First-principles data

[DFT (r2SCAN)] AuCrS2 (R-3m): vib. free energy (50 K) = 42 meV per atom, vib. free energy (100 K) = 38 meV per atom, vib. free energy (200 K) = 21 meV per atom, vib. free energy (298 K) = -5 meV per atom, vib. free energy (600 K) = -126 meV per atom, vib. free energy (1000 K) = -345 meV per atom
[DFT (r2SCAN)] Zr3Zn3N (Fd-3m): vib. free energy (50 K) = 38 meV per atom, vib. free energy (100 K) = 35 meV per atom, vib. free energy (200 K) = 19 meV per atom, vib. free energy (298 K) = -7 meV per atom, vib. free energy (600 K) = -129 meV per atom, vib. free energy (1000 K) = -350 meV per atom
[DFT (r2SCAN)] Nd(OH)2Cl (P2_1/m): vib. free energy (50 K) = 135 meV per atom, vib. free energy (100 K) = 133 meV per atom, vib. free energy (200 K) = 124 meV per atom, vib. free energy (298 K) = 107 meV per atom, vib. free energy (600 K) = 25 meV per atom, vib. free energy (1000 K) = -133 meV per atom